PBEsol gives Ti2VCN2 (space group Cm) a mean Ti-site bond distance (CN = 6) of 2.136 angstrom.
r2SCAN predicts that the Sb-vacancy pair (SbSi–VSi) in Si has a charge-state transition level (0/+1) referenced to the VBM of 0.03 eV, a charge-state transition level (−1/0) referenced to the VBM of 0.51 eV and a charge-state transition level (−2/−1) referenced to the VBM of 0.88 eV.
r²SCAN+rVV10 predicts that Li2TlYBr6 (space group R3) has an E_above_hull of 43 meV atom⁻¹, an E_coh per atom of 3.59 eV atom⁻¹, a crystal density of 4.54 g/cm³ and a SOC-corrected formation energy of -1.691 eV atom⁻¹.
r²SCAN+rVV10 predicts that C4H2O4N2 (space group P2_1/c) has an elastic modulus c11 of 35.7 GPa, an elastic modulus c12 of 22.8 GPa, an elastic modulus c13 of 17.0 GPa, an elastic modulus c22 of 47.3 GPa, an elastic modulus c23 of 17.1 GPa and an elastic modulus c33 of 35.8 GPa.
r²SCAN with hybrid band edges predicts that the interface between a-B2O3 and 4H-SiC (remark: a learned potential made the glass) has a valence band offset (VBO, hole barrier) of 3.61 eV.
r²SCAN+rVV10 gives Zr2SbSe2 (space group R-3m) a minimum Zr–Se interatomic distance of 2.70 angstrom and a minimum Zr–Sb interatomic distance of 2.91 angstrom.
r2SCAN gives Li2Y2Ge3 (space group Cmcm) a ħω_p (intraband, unscreened) of 2.27 eV, an unscreened plasma energy (minimum over polarisation directions) of 1.46 eV, a lowest plasmon frequency of 15.11 eV, an opaque-surface solar absorptance α_sol of 52 %, a visible light transmittance of a 10 nm film of 23 % and a spectral extent of optical hyperbolicity of 0.00 eV.
PET-OMAD-S (machine-learned potential) gives gamma-MoC ((0001) in-plane biaxial strain of +2%, no out-of-plane cell relaxation) an elastic strain energy of 17.63 meV atom⁻¹ and a half-trace of the in-plane stress tensor (compression negative) of 13.36 GPa.
r²SCAN+rVV10 predicts that glassy Si-C (15 at.% C, balance Si, 2.364 g/cm3) (remark: a learned potential made the glass; this method failed its lab check; its conductivities tend to be low) has an Allen–Feldman thermal conductivity κ_AF at T = 100 K of 0.398 W/(m K), an Allen–Feldman thermal conductivity κ_AF at T = 150 K of 0.540 W/(m K), an Allen–Feldman thermal conductivity κ_AF at T = 200 K of 0.624 W/(m K), an Allen–Feldman thermal conductivity κ_AF at T = 250 K of 0.674 W/(m K), an Allen–Feldman thermal conductivity κ_AF at T = 400 K of 0.741 W/(m K) and an Allen–Feldman thermal conductivity κ_AF at T = 500 K of 0.759 W/(m K).
r2SCAN gives Zr6Cu7Zn16 (space group Fm-3m) an ε_1 at 633 nm of -4.1 and an imaginary dielectric function ε_2(633 nm) of 21.
OFR2 gives Sr2In6Cd (space group P-3m1) an electronic density of states near the Fermi level (within about 0.2 eV) of 0.428 states/eV per atom.
EAM (force field) gives TaAg2Cu3 (space group P4mm) (at 8 GPa) (remark: doubtful: it relaxed to a cell whose proportions differ from the given one's by over 8%) a lowest Γ-point phonon frequency excluding acoustic modes (imaginary reported as negative) of 65.85 cm-1.
r²SCAN + SOC predicts that Ba4Te3Se (space group Cmmm) has an intrinsic σ/τ along the a axis at 900 K of 0.00018 ×10¹⁸ per Ω m s, a b-axis electrical conductivity per relaxation time σ/τ of the undoped material at 900 K of 0.00017 ×10¹⁸ per Ω m s and an intrinsic c-axis conductivity per unit relaxation time (σ_c/τ) at T = 900 K of 0.00019 ×10¹⁸ per Ω m s.
PBEsol+U gives CuV3O8 (space group Cm) an elastic modulus c11 of 168 GPa, an elastic modulus c12 of 122 GPa, an elastic modulus c13 of 45.1 GPa, an elastic modulus c22 of 202 GPa, an elastic modulus c23 of 30.4 GPa and an elastic modulus c33 of 25.2 GPa.
PBEsol gives Rh2Ni2Mg3In (space group Fmmm) an incompressibility of 128 GPa.
r²SCAN+D4 gives monoclinic CuO (space group C2/c) (remark: the highest of several in any direction; with HSE06's ε∞) an ω_LO(q → 0) of 652 cm-1.